Calculated properties

PET-MAD-S 1.6 (machine-learned potential) run on Sc4PAsBi2 in Imma, #74, C2/m site ordering, fraction of unlike pairs = 46% finished: energy difference ΔE with respect to the P2/m arrangement having 46% dissimilar-atom pairs = 7.754 meV/atom